First-principles data

DFT-PBEsol predicts that Ni2CuGa in P4/mmm, tetragonal (shear strain of +6.75% between the [110] and [001] directions) (remark: without LO-TO splitting) has a highest phonon wavenumber at q = 0 (without LO–TO splitting) of 301 cm-1.
DFT-r2SCAN predicts that a film of crystalline Ti3Nb on a-HfO2, interfacial oxygen 4.5 nm⁻² (remark: a learned potential made the glass) has a separated-electrode WF of 4.169 eV and an unrelaxed W_ad of 3.775 J m⁻².